At the r2SCAN+U level, CoMgO7P2 (P21/c) shows an energy above the convex hull of 2 meV/atom and a density of 3.53 g/cm3.
According to r2SCAN+U, CuFeLaO6 (P1) has an energy above the convex hull of 159 meV/atom and a density of 4.72 g/cm3.
According to r2SCAN+rVV10, Br3NbO (P-421m) has an energy above the convex hull of 0.0 meV/atom, a cohesive energy per atom of 4.38 eV/atom and a density of 4.45 g/cm3.
According to r2SCAN+rVV10, Cs2AgI5 (Fmmm) has an energy above the convex hull of 38 meV/atom, a cohesive energy per atom of 2.46 eV/atom, a density of 4.58 g/cm3 and a formation energy with SOC of -0.950 eV/atom.